Calculated properties

[r²SCAN+SOC] Nb₈In [I4/mmm]: cell volume (18 atoms) = 332.3 Å³
[HSE12s] ZrVSb [I4/mmm]: cell volume V = 228.8 Å³, number of formula units Z = 4
[HSE] V6NiPt [Pm-3]: volume of the conventional unit cell (Z = 1) = 103.4 Å³
[r²SCAN] AcScRuO₆ [P312]: conventional cell volume (Z = 1) = 129.2 Å³
[rVV10] ordered Hf₀.₂₅Zr₀.₇₅I₂ [R3m]: volume of the conventional unit cell (hexagonal axes, 36 atoms) = 1129 Å³
[MACE-MPA-0 (machine-learned potential)] gamma-TiAl [P4/mmm]: unit cell volume (Z = 1) = 32.30 Å³, volume per atom = 16.15 Å³
[GGA-PBE] Al3PSb2 [I-4m2]: unit cell volume = 323.8 Å³, number of formula units Z = 2, volume per atom = 26.98 Å³
[r²SCAN] Sc₄C₃P [R-3m]: volume of the unit cell (hexagonal axes, 24 atoms) = 340.7 Å³, volume per atom = 14.20 Å³
[r²SCAN] La₂PtGa [Amm2]: volume of the unit cell = 212.1 Å³, number of formula units Z = 2, volume per atom = 26.51 Å³
[r²SCAN] MgAg₂Au₃ [Cmmm]: conventional cell volume (Z = 4) = 416.2 Å³, volume per atom = 17.34 Å³
[rVV10] HfO₂ [Pa-3]: conventional cell volume (12 atoms) = 140.7 Å³, volume per atom = 11.72 Å³
[rev-vdW-DF2] 1T-TiSe₂ [P-3m1]: conventional cell volume = 64.35 Å³, number of atoms in the cell = 3
[r²SCAN] Ca₅Pd₄Pt [P4/mmm]: cell volume (10 atoms) = 213.6 Å³, volume per atom = 21.36 Å³
[GGA-PBEsol] Fe3Ni [Cmmm]: volume of the unit cell (8 atoms) = 86.96 Å³
[LDA] CSi3 [R3m]: volume of the unit cell (hexagonal axes) = 169.4 Å³, number of formula units Z = 3, volume per atom = 14.12 Å³
[r²SCAN+rVV10] NdRuSi₃ [I4mm]: unit cell volume = 175.2 Å³, number of atoms in the cell = 10
[revTPSS] Hf₃GeO₈ [P-43m]: cell volume = 127.0 Å³, number of formula units Z = 1
[r²SCAN+rVV10] Ir₄Si₃As₂Te₃ [P-1]: volume of the unit cell = 445.9 Å³, number of atoms in the cell = 24
[r²SCAN] Ni₅PtCu₄Ga₂ [C2/m]: volume of the conventional unit cell = 280.8 Å³, number of formula units Z = 2, volume per atom = 11.70 Å³
[GGA-PBEsol] hexagonal NiSe [P6₃/mmc]: unit cell volume = 58.84 Å³, number of formula units Z = 2
[GGA-PBEsol] Ag₃CuCo₂Sn₂ [Amm2]: conventional cell volume = 250.3 Å³, number of formula units Z = 2, volume per atom = 15.64 Å³
[MS0] LaMnBiO₆ [P312] (remark: not the ground state): volume of the conventional unit cell (Z = 1) = 125.0 Å³
[r²SCAN+U+rVV10] LuWO4 [P2/c]: unit cell volume (Z = 2) = 139.9 Å³
[MACE-MPA-0 (machine-learned potential)] ZnSiAs₂ [R3m]: volume of the unit cell (hexagonal axes, Z = 3) = 272.1 Å³